Sr2Ag3Au (Cm) by r2SCAN meta-GGA → R(450 nm) 62 %, R(550 nm) 63 %, R(633 nm) 59 %, R(650 nm) 58 %
tetragonal NbVAu2 (#123), +1.5% biaxial strain in the (110) plane by optPBE-vdW → lowest zone-centre optic mode frequency (negative when imaginary) 66.30 cm⁻¹
monoclinic AgIn2NiBiSb (#5), at 4 GPa by DFT (PBEsol) (remark: without LO-TO splitting) → ω_max(Γ) 184 cm⁻¹
orthorhombic Hf3O3N2 (#36), hole carriers by HSE06 with spin–orbit coupling → Seebeck coefficient (1e+18 cm⁻³ doping, 600 K) 765 μV/K, Seebeck coefficient (1e+19 cm⁻³ doping, 600 K) 567 μV/K, Seebeck coefficient (1e+20 cm⁻³ doping, 600 K) 369 μV/K, Seebeck coefficient (1e+21 cm⁻³ doping, 600 K) 175 μV/K
monoclinic C12H9CoO4 (#15) by r2SCAN+rVV10 → me* 2.40 m_0
Sr3MnN3 (Cmcm) by r2SCAN meta-GGA → valence-band separation Ev1 − Ev2 within the VBM spin channel 0.45 eV
1L-TiNBr/1L-MoSi2N4 by r2SCAN+rVV10 with HSE06 band edges (remark: unreliable, as it has next to no gap) → barrier height for electrons going from MoSi2N4 to TiNBr -1.61 eV
tetragonal GaAl4Sb5(101) surface (#82) by r2SCAN meta-GGA → surface formation energy 0.69 J/m^2
tetragonal Ti4FeCo (#123) by r2SCAN meta-GGA → L* 79, CIELAB red-green coordinate a* -1, CIELAB yellow-blue coordinate b* 3, C*ab 3
orthorhombic Ca2SeF2 (#69) by HSE06 hybrid DFT → V/N 17.7 A^3/atom
trigonal ZrWMoO8 (zirconium tungsten molybdate) (#156) by HSE06 hybrid DFT → calculated monolayer bandgap Eg 4.89 eV
K5AgO2S (P4/mmm), K vacancy, site 1a at 0 0 0 by r2SCAN+rVV10 with HSE06 band edges (remark: further charges may be stable) → spectral width of the emission at T = 300 K (e⁻ capture, initial q = 0) 0.50 eV